Simulation summary

NbMnSi (space group P-62m) by r²SCAN → thermal expansion coefficient along the a axis at 300 K 7.3 ppm/°C, linear thermal expansion coefficient αb at 300 K 7.3 ppm/°C, linear thermal expansion coefficient along the c axis at 300 K 8.7 ppm/°C
Fe3Al2Si4 (space group Cmcm, #63) by r²SCAN → thermal expansion coefficient along the a axis at 300 K 4.6 ppm/°C, linear thermal expansion coefficient αb at 300 K 10.2 ppm/°C, linear thermal expansion coefficient along the c axis at 300 K 10.5 ppm/°C
SrAl4O7 (space group C2/c, #15) by r²SCAN → thermal expansion coefficient along the a axis at 300 K 2.2 ppm/°C, linear thermal expansion coefficient αb at 300 K 4.3 ppm/°C, linear thermal expansion coefficient along the c axis at 300 K 3.0 ppm/°C